Simulation summary

Within DFT-r2SCAN, FeSi$_3$ (space group #221) is found to have a conventional cell volume (Z = 3) of 158.5 Å³.

Within DFT-PBEsol, K3TaNb2O9 (space group P4mm) is found to have a conventional cell volume of 191.2 Å³, a number of atoms in the cell of 15 and a volume per atom of 12.75 Å³.